DFT results

According to DFT-LDA, PbAs2S4 (R-3m) has a unit cell volume (hexagonal axes, 21 atoms) of 438.4 Å³.
According to r²SCAN, gupeiite (Fe₃Si) has a unit cell volume of 177.6 Å³, a number of atoms in the cell of 16 and a volume per atom of 11.10 Å³.
According to GGA-PBEsol, CsRbO2 (Imm2) has a unit cell volume of 189.1 Å³ and a number of formula units Z of 2.
According to DFT-LDA, MnAsSe4 (C2/m) has a unit cell volume (Z = 2) of 248.6 Å³.
According to r2SCAN+rVV10, Nb₂InNaTe₄ (#164) has a unit cell volume (8 atoms) of 207.0 Å³.
According to GGA-PBE, WBaGe (#129) has a unit cell volume of 177.0 Å³ and a number of atoms in the cell of 6.
According to r2SCAN+rVV10, VCrTe₄ (#62) has a unit cell volume of 627.4 Å³, a number of formula units Z of 4 and a volume per atom of 26.14 Å³.
According to MACE-MPA-0 (machine-learned potential), Cu₅W (#182) has a unit cell volume (Z = 2) of 151.8 Å³.
According to WC, Cd2Be2SSe3 (P3m1) has a unit cell volume of 171.5 Å³ and a number of atoms in the cell of 8.
According to GGA-PBEsol, ordered Sn₀.₁Ge₀.₉ (#44) has a unit cell volume (20 atoms) of 491.2 Å³ and a volume per atom of 24.56 Å³.
At the PET-OMat-S (machine-learned potential) level, Hf₅Ta₃Si₈ (#25) shows a unit cell volume of 274.2 Å³ and a number of formula units Z of 1.
At the r2SCAN+rVV10 level, HgHfCs₂Po₄ (#121) shows a unit cell volume of 646.6 Å³ and a number of formula units Z of 2.
According to DFT-LDA, CuCoMnV (#47) (remark: doubtful) has a unit cell volume (Z = 1) of 43.08 Å³.
According to GGA-PBE, Zr₂SnSrO₆ (#25) has a unit cell volume (10 atoms) of 147.8 Å³ and a volume per atom of 14.78 Å³.
According to AM05, TaIrSi (F-43m) has a unit cell volume (12 atoms) of 204.2 Å³.
At the r²SCAN level, In₇Pt₂Y (#139) shows a unit cell volume (20 atoms) of 464.6 Å³.
According to r2SCAN+rVV10, Sn₂GeAs₄ (#1) has a unit cell volume of 317.5 Å³ and a number of atoms in the cell of 14.
At the r²SCAN level, Na2WO4 (I-42m) shows a unit cell volume (Z = 2) of 263.0 Å³.
According to PW91, AuBiSSe (R3m) has a unit cell volume (hexagonal axes) of 283.0 Å³, a number of formula units Z of 3 and a volume per atom of 23.59 Å³.
According to r2SCAN+D4, Mo₂PoO₈ (#164) has a unit cell volume (11 atoms) of 159.7 Å³.
According to PBEsol+D3(BJ), Al2C (P63/mmc) has a unit cell volume of 76.91 Å³ and a number of formula units Z of 2.
According to r2SCAN+rVV10, Zr₂GeAsTe₂ (#115) has a unit cell volume (Z = 1) of 142.7 Å³ and a volume per atom of 23.79 Å³.
At the GGA-PBE level, BaSrSn6 (Fm-3m) shows a unit cell volume of 959.6 Å³, a number of atoms in the cell of 32 and a volume per atom of 29.99 Å³.
At the EAM (force field) level, Co₂Cu (#164) shows a unit cell volume (3 atoms) of 34.07 Å³.
At the GGA-PBEsol level, PdCaO₃ (#186) shows a unit cell volume (10 atoms) of 132.8 Å³.
According to HSE, TlNa₂PO₄ (#121) has a unit cell volume of 236.0 Å³ and a number of atoms in the cell of 16.
At the rMS-RPBEl level, BaCu2HfSe4 (I222) shows a unit cell volume of 451.0 Å³, a number of atoms in the cell of 16 and a volume per atom of 28.19 Å³.
According to SCAN, Fe₅Ge (#164) (remark: doubtful) has a unit cell volume (Z = 1) of 70.72 Å³.
According to r2SCAN+rVV10, SnAgLa₂Se₅ (#36) has a unit cell volume of 920.9 Å³, a number of atoms in the cell of 36 and a volume per atom of 25.58 Å³.
At the HSE level, LaNaS₂ (#123) shows a unit cell volume (Z = 1) of 99.00 Å³ and a volume per atom of 24.75 Å³.
At the GGA-PBE level, RhO2 (P42/mnm) shows a unit cell volume of 63.77 Å³ and a number of formula units Z of 2.
At the r2SCAN+rVV10 level, Cd14TiSe16 (P-42m) shows a unit cell volume (31 atoms) of 878.9 Å³ and a volume per atom of 28.35 Å³.